Q: What does r2SCAN+U give for Na<sub>2</sub>CeScCl<sub>8</sub> (sodium cerium scandium chloride) (P2/m)?
A: The energy offset ΔE to the next same-spin valence band is 1.65 eV and the splitting between the highest spin-up and highest spin-down valence states is 1.65 eV.

Task: estimate the r²SCAN result for La2CuPtO6 (C2/m).
Answer: energy offset ΔE to the next same-spin valence band 0.00 eV

Task: estimate the r2SCAN+U result for CeFeO$_{6}$Pb$_{2}$ (R3).
Answer: energy offset ΔE to the next same-spin valence band 0.29 eV

Q: What does r²SCAN give for lithium superoxide (Pbca)?
A: The energy offset ΔE to the next same-spin valence band is 0.42 eV.

Task: estimate the r²SCAN result for KO$_{5}$PuSr$_{2}$ (Immm).
Answer: energy offset ΔE to the next same-spin valence band 0.12 eV

Task: estimate the r2SCAN+rVV10 result for Cs$_{2}$NpS$_{6}$Sc$_{2}$ (C2/m).
Answer: energy offset ΔE to the next same-spin valence band 0.02 eV

Q: What does r2SCAN+U give for KVPO$_{4}$·H$_{2}$O (Pmn2$_{1}$)?
A: The energy offset ΔE to the next same-spin valence band is 0.03 eV.

Q: What does r²SCAN give for Ac$_{2}$NaO$_{6}$Os (P2$_{1}$/c)?
A: The energy offset ΔE to the next same-spin valence band is 0.02 eV.

Q: What does r2SCAN+U give for F$_{8}$K$_{3}$W (Cmc2$_{1}$)?
A: The energy offset ΔE to the next same-spin valence band is 0.00 eV and the splitting between the highest spin-up and highest spin-down valence states is 1.07 eV.

Q: What does r2SCAN+U give for Ba$_{3}$Fe$_{2}$O$_{8}$Zr (P-3m1)?
A: The energy offset ΔE to the next same-spin valence band is 0.03 eV.

Q: What does r2SCAN+U give for FeKNaO$_{3}$ (C2/c)?
A: The energy offset ΔE to the next same-spin valence band is 0.22 eV.

Q: What does r2SCAN+rVV10 give for Br$_{2}$Cl$_{4}$K$_{2}$Os (C2/m)?
A: The energy offset ΔE to the next same-spin valence band is 0.04 eV.

Q: What does r²SCAN give for SrCuVO<sub>4</sub>(OH) (P2<sub>1</sub>2<sub>1</sub>2<sub>1</sub>, No. 19)?
A: The energy offset ΔE to the next same-spin valence band is 0.06 eV.

Q: What does r2SCAN+rVV10 give for K2ReBrCl6 (P1)?
A: The energy offset ΔE to the next same-spin valence band is 0.00 eV.

Q: What does r2SCAN+U give for BaSm<sub>2</sub>NiO<sub>5</sub> (barium samarium nickel oxide) (Immm)?
A: The energy offset ΔE to the next same-spin valence band is 0.27 eV.

Task: estimate the r2SCAN+U result for divanadium trioxide (P-1).
Answer: energy offset ΔE to the next same-spin valence band 0.00 eV

Q: What does r2SCAN+rVV10 give for RuHCl6 (C2/m)?
A: The energy offset ΔE to the next same-spin valence band is 0.12 eV.

Q: What does r²SCAN give for Sr2AmO4 (Pbam)?
A: The energy offset ΔE to the next same-spin valence band is 0.00 eV.

Q: What does r2SCAN+U+rVV10 give for Br$_{6}$Cs$_{2}$MgMn (R-3m)?
A: The energy offset ΔE to the next same-spin valence band is 0.06 eV.

Q: What does r2SCAN+U give for CoSb2O4 (P42/m)?
A: The energy offset ΔE to the next same-spin valence band is 0.00 eV.

Task: estimate the r2SCAN+rVV10 result for C$_{16}$H$_{16}$CoN$_{2}$O$_{4}$ (P-1).
Answer: energy offset ΔE to the next same-spin valence band 0.00 eV

Task: estimate the r2SCAN+U result for strontium cobaltate (Pna2$_{1}$).
Answer: energy offset ΔE to the next same-spin valence band 0.01 eV

Task: estimate the r2SCAN+U result for CoMn$_{2}$O$_{24}$P$_{6}$Ti$_{3}$ (P1).
Answer: energy offset ΔE to the next same-spin valence band 0.22 eV and splitting between the highest spin-up and highest spin-down valence states 0.66 eV

Task: estimate the r2SCAN+rVV10 result for Br$_{4}$Cl$_{2}$In$_{2}$Nb (C2/m).
Answer: energy offset ΔE to the next same-spin valence band 1.08 eV

Q: What does r2SCAN+U give for AgF$_{6}$Ni$_{2}$ (P4$_{2}$/mnm)?
A: The energy offset ΔE to the next same-spin valence band is 0.11 eV.

Q: What does r2SCAN+U+rVV10 give for RbMnFeCl5 (C2/c)?
A: The energy offset ΔE to the next same-spin valence band is 0.07 eV.

Q: What does r2SCAN+U+rVV10 give for Br$_{8}$CaFe$_{2}$Rb (P-1)?
A: The energy offset ΔE to the next same-spin valence band is 0.03 eV.

Q: What does r²SCAN give for Ba$_{2}$IrO$_{6}$Ru (R-3m)?
A: The energy offset ΔE to the next same-spin valence band is 0.04 eV.

Q: What does r²SCAN give for B$_{2}$Cu$_{2}$O$_{6}$Zn (P2$_{1}$/c)?
A: The energy offset ΔE to the next same-spin valence band is 0.00 eV.

Q: What does r2SCAN+rVV10 give for HfMnNa$_{2}$Te$_{4}$ (P2/m)?
A: The energy offset ΔE to the next same-spin valence band is 0.20 eV.

Q: What does r2SCAN+rVV10 give for Ag$_{2}$Te$_{4}$Tl$_{2}$U (C2/m)?
A: The energy offset ΔE to the next same-spin valence band is 0.20 eV.

Q: What does r2SCAN+U give for Br$_{6}$CeNa$_{2}$Tl (R3)?
A: The energy offset ΔE to the next same-spin valence band is 0.80 eV and the splitting between the highest spin-up and highest spin-down valence states is 0.79 eV.